First-principles data

Formula  Symmetry  Functional  Result
MoBa2F8  C2/m  HSE06  theoretical band gap 2.23 eV
Zn2GeSiP4(101) surface  I-4  r2SCAN+rVV10  specific surface energy 1.15 J m-2